- Ta2NbMo (Fm-3m): DFT-r2SCAN average partial charge on tantalum by Bader partitioning 0.25 e, average partial charge on niobium by Bader partitioning 0.18 e, average partial charge on molybdenum by Bader partitioning -0.69 e
- Co2Rh (C2/m, #12): DFT-r2SCAN average partial charge on cobalt by Bader partitioning 0.18 e, average partial charge on rhodium by Bader partitioning -0.36 e
- C15H14O4S (P-1, #2): r2SCAN+rVV10 average partial charge on carbon by Bader partitioning 0.09 e, average partial charge on hydrogen by Bader partitioning 0.08 e, average partial charge on oxygen by Bader partitioning -1.28 e, average partial charge on sulfur by Bader partitioning 2.62 e
- FeF2 (Pbcn): r2SCAN+U average partial charge on iron by Bader partitioning 1.61 e, average partial charge on fluorine by Bader partitioning -0.81 e
- YScPt4Al2 (P-6m2, #187): DFT-r2SCAN average partial charge on yttrium by Bader partitioning 1.82 e, average partial charge on scandium by Bader partitioning 1.72 e, average partial charge on platinum by Bader partitioning -1.86 e, average partial charge on aluminum by Bader partitioning 1.94 e
- In2Te2Se (Cc): r2SCAN+rVV10 average partial charge on indium by Bader partitioning 0.89 e, average partial charge on tellurium by Bader partitioning -0.52 e, average partial charge on selenium by Bader partitioning -0.74 e
- SrMnN2 (Cmce, #64): DFT-r2SCAN average partial charge on strontium by Bader partitioning 1.51 e, average partial charge on manganese by Bader partitioning 1.39 e, average partial charge on nitrogen by Bader partitioning -1.45 e
- Mg5Ag4Sn (P4/mmm): DFT-r2SCAN average partial charge on magnesium by Bader partitioning 1.54 e, average partial charge on silver by Bader partitioning -1.61 e, average partial charge on tin by Bader partitioning -1.28 e
- Mg2AgZn3 (Fmmm, #69): DFT-r2SCAN average partial charge on magnesium by Bader partitioning 1.57 e, average partial charge on silver by Bader partitioning -1.20 e, average partial charge on zinc by Bader partitioning -0.65 e
- RbTlMnCl4 (P21/m, #11): r2SCAN+U+rVV10 average partial charge on rubidium by Bader partitioning 0.86 e, average partial charge on thallium by Bader partitioning 0.78 e, average partial charge on manganese by Bader partitioning 1.37 e, average partial charge on chlorine by Bader partitioning -0.75 e
- C10H10N5O6V (P-1, #2): r2SCAN+rVV10 average partial charge on vanadium by Bader partitioning 2.25 e, average partial charge on carbon by Bader partitioning 0.80 e, average partial charge on oxygen by Bader partitioning -1.12 e, average partial charge on nitrogen by Bader partitioning -1.28 e, average partial charge on hydrogen by Bader partitioning 0.29 e
- Ti6CoZn5 (Immm, #71): DFT-r2SCAN average partial charge on titanium by Bader partitioning 1.13 e, average partial charge on cobalt by Bader partitioning -1.37 e, average partial charge on zinc by Bader partitioning -1.09 e